compound	space group	case	method	result
Rb$_2$GeBr$_4$	I4/mmm, tetragonal	-	MS0	ΔH$_f$ -1.41 eV per atom
LaLi$_3$Po$_3$	R$\bar{3}$, rhombohedral	-	r2SCAN+rVV10	cell volume per atom 31.4 Å³/atom
Ti$_3$AlS$_6$	P$\bar{1}$, triclinic	-	HSE	largest magnitude of the magnetisation integrated over one Ti-centred atomic sphere 0.75 Bohr magnetons
Mn7Co	R-3m	-	HSE	ΔH$_f$ 0.19 eV per atom
HgCdTe2	Pmn21	In on Cd's site	HSE	(+/0) thermodynamic transition level above the valence band edge 0.72 eV; donor ionization energy (+/0) 0.00 eV
AgSb$_2$O$_6$	C2/m, monoclinic	-	r²SCAN	effective mass of holes at 29° to the c-axis 0.78 m0; hole effective mass along b 1.0 m0
Zn$_2$BeSe$_3$	P3m1, trigonal	-	HSE	Hill shear modulus 34.13 GPa; modulus of elasticity (Hill average) 87.51 GPa; elastic stiffness c11 115.0 GPa; elastic stiffness c12 43.18 GPa; elastic stiffness c13 37.52 GPa; elastic stiffness c33 136.8 GPa
Ga$_2$NiNb$_6$	P$\bar{6}$2m, hexagonal	-	r²SCAN	R(450 nm) 53 %; R(550 nm) 56 %; R(633 nm) 58 %; R(650 nm) 57 %
Ca2GdRuO6	Pc	-	r²SCAN	average QTAIM atomic volume of Ca 11.4 Å³; average QTAIM atomic volume of Gd 14.6 Å³; average QTAIM atomic volume of Ru 9.7 Å³; average QTAIM atomic volume of O 13.4 Å³
Nb4NiSi	P4/mcc	(001) surface, no spin	r²SCAN	surface energy per unit area 2.68 J m-2
Fe$_4$LaP$_2$	P4$_2$/mnm, tetragonal	-	r²SCAN	ΔH$_f$ -0.56 eV per atom
Sc6VO12	R-3	(0001) surface, ending in 3 O over 3 O and 3 Sc	r²SCAN	outward relaxation of surface O atoms relative to the slab center -0.08 Å